Calculated properties

| formula | symmetry | case | theory | cleavage energy [J/m2] |
|---|---|---|---|---|
| InSbS3 | C2/m | sheet, 2 layers | HSE06+D3 | 0.21 |